First-principles data

compound & space group & theory & result \\
\hline
MnIn$_{2}$GaO$_{6}$ & P1, No. 1 & r²SCAN+U & quadrupole coupling size (Ga) 26.1 MHz; highest NQR line (Ga) 13.2 MHz \\
Ba$_{5}$Ge$_{2}$Br$_{2}$ & Cmce, No. 64 & r²SCAN+rVV10 & quadrupole coupling size (Br) 7.97 MHz; highest NQR line (Br) 4.52 MHz \\
HfPd$_{6}$Cu & P4/mmm, No. 123 & DFT-r2SCAN & quadrupole coupling size (Cu) 3.04 MHz; highest NQR line (Cu) 1.52 MHz \\
NdMoBO6 & P21/c & DFT-r2SCAN & quadrupole coupling size (B) 2.69 MHz; highest NQR line (B) 1.40 MHz \\
CuZnCoF$_{6}$ & C2/c, No. 15 & r²SCAN+U & quadrupole coupling size (Zn) 17.6 MHz; highest NQR line (Zn) 5.18 MHz; field gradient Vzz (Co) 9.66 ×10²¹ V/m²; field gradient's asymmetry (Co) 0.23; quadrupole coupling size (Co) 98.1 MHz; highest NQR line (Co) 20.9 MHz \\
ZrCoRhSi$_{2}$ & I-4m2, No. 119 & DFT-r2SCAN & quadrupole coupling size (Co) 4.95 MHz; highest NQR line (Co) 1.00 MHz; field gradient Vzz (Rh) 1.49 ×10²¹ V/m²; field gradient's asymmetry (Rh) 0.03; field gradient Vzz (Si) -0.78 ×10²¹ V/m²; field gradient's asymmetry (Si) 0.80 \\
C$_{13}$H$_{8}$I$_{2}$O & Ccc2, No. 37 & r²SCAN+rVV10 & quadrupole coupling size (I) 1785 MHz; highest NQR line (I) 535 MHz \\
V$_{3}$CoN & Cmcm, No. 63 & DFT-r2SCAN & quadrupole coupling size (N) 0.350 MHz; highest NQR line (N) 0.264 MHz \\